SevenNet-0 (machine-learned potential) predicts that cubic Nb in Im-3m has a volume of the unit cell of 36.58 Å³ and a number of atoms in the cell of 2.
DFT (PBE) gives tetragonal indium gallium aluminum antimonide (In2GaAlSb4) in P-42m a unit-cell volume of 265.8 Å³, a number of atoms in the cell of 8 and a volume per atom of 33.23 Å³.
SevenNet-l3i5 (machine-learned potential) predicts that rhombohedral Ba4TeSe3 in R-3m has a cell volume (hexagonal axes) of 933.6 Å³, a number of formula units Z of 3 and a volume per atom of 38.90 Å³.
DFT (r2SCAN) predicts that tetragonal intermetallic Ta6WRh in I4/mmm has a volume of the unit cell of 273.9 Å³ and a number of atoms in the cell of 16.